rhombohedral intermetallic Sr2LaZn9 in #166 / r2SCAN / Im ε_inter at ħω = 3 eV 8.2 / Im ε_inter at ħω = 5 eV 5.7